First-principles data

crystal	symmetry	method	remark	magnetic moment per formula unit [μB]
intermetallic Fe₇Ni	C2/m, No. 12	PBE	another spin order may be lower	16.47